[r²SCAN+rVV10] Rb2CaSnPo4 [I-42m]: shear modulus of elasticity = 9 GPa, modulus of elasticity = 22 GPa
[DFT-r2SCAN] MgSn(CO3)2 [R-3]: shear modulus of elasticity = 38 GPa, modulus of elasticity = 100 GPa